DFT results

According to PET-OMat-S (machine-learned potential), L12 FeCu3 (Pm-3m) (remark: not the ground state) has a unit cell volume of 47.92 Å³ and a number of formula units Z of 1.

At the MACE-MPA-0 (machine-learned potential) level, Fe₃In (P6₃/mmc, #194) shows a unit cell volume of 114.1 Å³ and a number of atoms in the cell of 8.

At the r2SCAN+rVV10 level, Sr₆AuN (C2/m, #12) shows a unit cell volume (Z = 2) of 622.4 Å³.

At the r2SCAN+SOC level, AlCdPt₂In₂ (P4̄m2, #115) shows a unit cell volume (6 atoms) of 123.5 Å³.

At the r2SCAN+U level, Li4CrPaO6 (C2) shows a unit cell volume (24 atoms) of 246.0 Å³.

According to PBEsol+SOC, rock-salt germanium selenide has a unit cell volume (Z = 4) of 172.5 Å³ and a volume per atom of 21.56 Å³.

At the PBEsol+D3 level, CuAu-ordered InGaSb2 (P-4m2) shows a unit cell volume (4 atoms) of 125.9 Å³.

According to PBEsol, Pb₄PtS₄Se (R3̄m, #166) has a unit cell volume (hexagonal axes, 30 atoms) of 707.3 Å³ and a volume per atom of 23.58 Å³.

According to r2SCAN, RhIr (R3̄m, #166) has a unit cell volume (hexagonal axes, Z = 3) of 83.70 Å³.

At the PBEsol level, Ba₃BiN (Pm3̄m, #221) shows a unit cell volume (5 atoms) of 163.7 Å³.

At the r2SCAN+rVV10 level, ZrSe₄ (P4/nbm, #125) shows a unit cell volume of 239.5 Å³ and a number of atoms in the cell of 10.

At the GFN1-xTB (tight binding) level, Co₃PtSi₄ (R3, #146) shows a unit cell volume (hexagonal axes) of 301.8 Å³ and a number of atoms in the cell of 24.